Computed values

URhSi (#62) by r²SCAN => elastic constant (C44) 64.9 GPa, elastic constant (C55) 70.6 GPa, elastic constant (C66) 87.7 GPa